Simulation summary

Task: estimate the SevenNet-l3i5 (machine-learned potential) result for In2PSb in P-4m2.
Answer: unit cell volume (4 atoms) 125.4 Å³

Q: What does r2SCAN give for Sc3SeS3 in I4132, no. 214?
A: The unit cell volume (56 atoms) is 1184 Å³.

Task: estimate the r2SCAN result for GeCSi4 in C2221, no. 20.
Answer: unit cell volume 394.0 Å³ and number of atoms in the cell 24

Q: What does r2SCAN give for Cu4Zn3Ga in R-3m, no. 166?
A: The unit cell volume (hexagonal axes, 24 atoms) is 301.9 Å³.

Q: What does PBEsol give for α-Ti in P63/mmc, no. 194?
A: The unit cell volume is 33.44 Å³ and the number of atoms in the cell is 2.

Q: What does PET-MAD-S 1.6 (machine-learned potential) give for Ru5Ni2 in R-3m, no. 166?
A: The unit cell volume (hexagonal axes) is 268.7 Å³, the number of atoms in the cell is 21 and the volume per atom is 12.79 Å³.

Q: What does PBEsol+D3(BJ) give for zinc-blende InP in F-43m?
A: The unit cell volume (Z = 4) is 197.6 Å³ and the volume per atom is 24.71 Å³.

Task: estimate the r2SCAN result for LaMnSi in P4/nmm, no. 129.
Answer: unit cell volume 133.1 Å³ and number of atoms in the cell 6

Task: estimate the r2SCAN result for Ti3Al2O in P4132, no. 213.
Answer: unit cell volume (Z = 4) 326.2 Å³ and volume per atom 13.59 Å³

Task: estimate the HSE06 result for In4Al2NSb5 in Pm, no. 6.
Answer: unit cell volume (12 atoms) 349.8 Å³

Q: What does r2SCAN give for Eu2Co12P7 in P-6?
A: The unit cell volume is 253.7 Å³, the number of atoms in the cell is 21 and the volume per atom is 12.08 Å³.

Task: estimate the PET-OMAD-S (machine-learned potential) result for rhombohedral perovskite KNbO3.
Answer: unit cell volume (hexagonal axes, Z = 3) 193.0 Å³

Task: estimate the PET-OMat-S+D3(BJ) (machine-learned potential) result for Al3Nb3N8 in Pm, no. 6.
Answer: unit cell volume 188.8 Å³, number of formula units Z 1 and volume per atom 13.49 Å³

Q: What does r2SCAN give for Ge3Sn4Si in I-42m, no. 121?
A: The unit cell volume is 453.5 Å³ and the number of formula units Z is 2.

Q: What does r2SCAN give for Ba3AgF7 in Cmcm, no. 63?
A: The unit cell volume is 779.7 Å³ and the number of atoms in the cell is 44.

Task: estimate the r2SCAN result for Sb2O3 in P21/c.
Answer: unit cell volume (Z = 4) 369.0 Å³

Task: estimate the r2SCAN result for TaNbPb in P4/nmm, no. 129.
Answer: unit cell volume 127.6 Å³ and number of atoms in the cell 6

Q: What does r2SCAN-L give for BaSrTi2N4 in I-4, no. 82?
A: The unit cell volume is 261.4 Å³ and the number of atoms in the cell is 16.

Q: What does MS0 give for V4Al3 in I4/mmm?
A: The unit cell volume is 200.2 Å³ and the number of atoms in the cell is 14.

Q: What does r2SCAN give for MgBe7S8 in C2, no. 5?
A: The unit cell volume is 490.6 Å³, the number of formula units Z is 2 and the volume per atom is 15.33 Å³.

Q: What does r2SCAN give for Mn3Co6Sn2Sb in Immm?
A: The unit cell volume (24 atoms) is 316.6 Å³.

Task: estimate the BLYP result for TiMo5 in P4/mmm, no. 123.
Answer: unit cell volume (Z = 1) 98.70 Å³ and volume per atom 16.45 Å³

Q: What does PBEsol give for Ce2AgAuSi2 in P3m1?
A: The unit cell volume is 126.8 Å³ and the number of atoms in the cell is 6.

Q: What does r2SCAN give for Mg5Ag in P4/mmm, no. 123?
A: The unit cell volume is 126.1 Å³, the number of formula units Z is 1 and the volume per atom is 21.01 Å³.